DFT results

formula, symmetry, functional, bulk elastic modulus [GPa], experiment
B2CoHV2, "P4/mbm, tetragonal", r²SCAN, 277, -
Li3Cu, Pm-3m, GGA-PBE, 27, -
Al2AsGaSb2, "I-4m2, tetragonal", PET-MAD-S 1.6 (machine-learned potential), 55, -
O4SrW, "I41/amd, tetragonal", r²SCAN, 68, O4SrW (I41/a): bulk modulus 64 GPa
AsSiTa, "P4/nmm, tetragonal", PET-OMAD-S (machine-learned potential), 162, -
galena (PbS), Fm-3m, GGA-PBE, 53, "bulk modulus 58.6 GPa (galena, 298 K, adiabatic, from single-crystal constants)"
KZnP, P63/mmc, r²SCAN+rVV10, 44, -
Tb2TaB6, P6/mmm, GGA-PBE, 204, -